Simulation summary

With r²SCAN+rVV10, we obtain for SnSeS [C2/m] (at 600 K) a median velocity of phonons carrying heat along the worst-conducting direction of 1.3 km s⁻¹ and a median lifetime of heat-carrying phonons along the direction of lowest thermal conductivity of 38 ps.
With HSE06 hybrid DFT, we obtain for substitutional selenium on the tellurium site (SeTe) in La4SbAs2Te [P2/m] (1 in 4) a DOS near EF (about ±0.4 eV) of 0.254 states/eV per atom.
Calculations on C10H9ClN4OS [P-1] with r²SCAN+rVV10 yield a volume per atom of 10 Å³/atom.
Calculations on RhSrSi [P2_13] with r2SCAN meta-GGA yield a bulk modulus of 81 GPa.